Computed values

Task: estimate the r²SCAN+rVV10 result for Li4(CN2)S (space group P4/mmm).
Answer: E_f -1.03 eV/atom

Task: estimate the DFT (LDA) result for α-beryllium sulphate (-2.4% (001) biaxial strain).
Answer: average electron effective mass 0.61 m_0

Q: What does DFT-PBEsol give for Li2SiN2 (space group I4/mmm)?
A: The hole conductivity effective mass (directional harmonic mean) is 1.292 m_0, the c11 is 62.73 GPa, the c12 is 23.09 GPa, the c13 is 38.73 GPa and the c33 is 151.1 GPa.

Q: What does DFT-PBE give for GeSiO4 (space group C2)?
A: The average nearest-neighbor distance at the 4-coordinate Ge site is 1.763 angstrom.